First-principles data

formula  space group  theory  result
Rb2AgS3C3N3  P21/c  r2SCAN  mean net atomic charge of Rb from Bader analysis 0.89 e; mean net atomic charge of Ag from Bader analysis 0.44 e; mean net atomic charge of C from Bader analysis 0.53 e; mean net atomic charge of N from Bader analysis -1.41 e; mean net atomic charge of S from Bader analysis 0.14 e
USCl3  Imma  r²SCAN+rVV10  mean net atomic charge of U from Bader analysis 2.36 e; mean net atomic charge of S from Bader analysis -0.75 e; mean net atomic charge of Cl from Bader analysis -0.54 e
TaHf3B4  Pm  r2SCAN  mean net atomic charge of Hf from Bader analysis 1.43 e; mean net atomic charge of Ta from Bader analysis 0.89 e; mean net atomic charge of B from Bader analysis -1.29 e
Sc6Sb5Te  C2/m  r²SCAN+rVV10  mean net atomic charge of Sc from Bader analysis 1.58 e; mean net atomic charge of Sb from Bader analysis -1.63 e; mean net atomic charge of Te from Bader analysis -1.35 e
BiSnPt2  Pmmn  r2SCAN  mean net atomic charge of Pt from Bader analysis -0.81 e; mean net atomic charge of Sn from Bader analysis 0.98 e; mean net atomic charge of Bi from Bader analysis 0.63 e
BaCuGa6  P4/mmm  r2SCAN  mean net atomic charge of Ba from Bader analysis 1.17 e; mean net atomic charge of Cu from Bader analysis -0.37 e; mean net atomic charge of Ga from Bader analysis -0.13 e
ScY3  Pmm2  r2SCAN  mean net atomic charge of Y from Bader analysis 0.18 e
Au6PdBa2Si  R-3m  r2SCAN  mean net atomic charge of Ba from Bader analysis 1.42 e; mean net atomic charge of Pd from Bader analysis -0.22 e; mean net atomic charge of Au from Bader analysis -0.66 e; mean net atomic charge of Si from Bader analysis 1.33 e